Q: What does DFT-r2SCAN give for monoclinic Ba₃MgSn₃ (No. 12)?
A: The rigidity modulus is 20.8 GPa, the modulus of elasticity in tension is 51.2 GPa, the ν is 0.23, the mass density is 5.11 g/cm³, the inverse volume compressibility is 31.5 GPa and the elastic anisotropy index Aᵁ is 0.31.

Q: What does DFT-r2SCAN give for orthorhombic WFe₃ (No. 63)?
A: The rigidity modulus is 103 GPa and the modulus of elasticity in tension is 262 GPa.